compound, symmetry, functional, remark, result
SnGeSi2O8, C2, DFT-LDA, -, volume of the conventional unit cell (24 atoms) 307.9 Å³
Hf2ZrNi3PdAs4, "Cm, No. 8", r2SCAN meta-GGA, -, unit cell volume 393.9 Å³; number of atoms in the cell 22
Li2HfIr4Al, I41/amd, DFT (PBE), -, volume of the conventional unit cell (Z = 4) 453.4 Å³
PN2F5, P1, vdW-DF2, -, cell volume 116.5 Å³; number of atoms in the cell 8
Nb3Si2, "P4/mbm, No. 127", r2SCAN meta-GGA, -, unit cell volume 158.7 Å³; number of formula units Z 2; volume per atom 15.87 Å³
W4Nb, P-1, DFT (PBEsol), -, unit cell volume (Z = 1) 79.95 Å³
C4H4O6Pb, P212121, r2SCAN+rVV10, -, volume of the unit cell (60 atoms) 571.8 Å³
Hg2BeSTe2, "I-4m2, No. 119", optPBE-vdW, -, conventional cell volume (12 atoms) 347.1 Å³
cadmium sulfide, "P3121, No. 152", B1WC, -, cell volume 130.8 Å³; number of atoms in the cell 6
CuAlSSe, "C2, No. 5", r2SCAN meta-GGA, -, unit cell volume 318.2 Å³; number of formula units Z 4
ScNi5, "P6/mmm, No. 191", DFT (PBEsol), -, conventional cell volume (6 atoms) 73.93 Å³
TiNb2Mn3, P4/mmm, MACE-MPA-0 (machine-learned potential), -, unit cell volume 84.46 Å³; number of atoms in the cell 6
Rb2NiF4, "I4/mmm, No. 139", r2SCAN meta-GGA, -, volume of the unit cell 228.3 Å³; number of formula units Z 2
HgGaF4, "P-1, No. 2", r2SCAN meta-GGA, -, cell volume (12 atoms) 183.1 Å³
BiSF, P213, DFT (PBE), -, cell volume V (12 atoms) 259.0 Å³; volume per atom 21.58 Å³
CuCNO, "R3m, No. 160", MACE-MPA-0 (machine-learned potential), -, cell volume (hexagonal axes) 162.4 Å³; number of formula units Z 3
CdI2-type silicon disulfide, -, HSE06+D3, -, unit cell volume (3 atoms) 51.51 Å³; volume per atom 17.17 Å³
Ti2VSi2Ge, Cmmm, DFT (PBEsol), -, volume of the unit cell (Z = 2) 168.6 Å³
YSc2AlC, "P4/mmm, No. 123", r2SCAN meta-GGA, -, unit cell volume (5 atoms) 99.80 Å³; volume per atom 19.96 Å³
Ti2NAs, P63/mmc, MS2, -, unit-cell volume 101.9 Å³; number of formula units Z 2
LuNi, "Pnma, No. 62", r2SCAN+rVV10, -, cell volume V 145.1 Å³; number of formula units Z 4; volume per atom 18.14 Å³
Cs3V2O5F4, "P1, No. 1", r2SCAN meta-GGA, -, unit cell volume (28 atoms) 585.5 Å³
magnesium oxide, "F-43m, No. 216", DFT-LDA, -, volume of the unit cell 92.32 Å³; number of formula units Z 4
lonsdaleite-type tin, -, DFT (PBEsol), -, cell volume V 138.7 Å³; number of atoms in the cell 4; volume per atom 34.68 Å³
Cu2AgZn, "P4mm, No. 99", r2SCAN+SOC, -, cell volume V (Z = 1) 53.80 Å³
Ti5As6, "C2/m, No. 12", r2SCAN meta-GGA, -, cell volume V 403.7 Å³; number of formula units Z 2
RbAgS3, "C2/c, No. 15", PET-OMat-S (machine-learned potential), -, conventional cell volume 579.4 Å³; number of atoms in the cell 20; volume per atom 28.97 Å³
LiAlO2, P41212, optB88-vdW, -, unit-cell volume 169.1 Å³; number of atoms in the cell 16
BeNiO3, P63/m, r2SCAN meta-GGA, -, unit-cell volume 93.30 Å³; number of atoms in the cell 10; volume per atom 9.330 Å³
Mg3Al8Si3P14, "Pm, No. 6", DFT (PBEsol), -, volume of the conventional unit cell (Z = 2) 1152 Å³
TaW2Ti4Cu2, "C2/m, No. 12", EAM (force field), doubtful: it relaxed to a cell whose proportions differ from the given one's by over 8%, cell volume V (18 atoms) 294.5 Å³
titanite-type CaSi2O5, "C2/c, No. 15", DFT (PBEsol), -, cell volume 323.0 Å³; number of atoms in the cell 32; volume per atom 10.09 Å³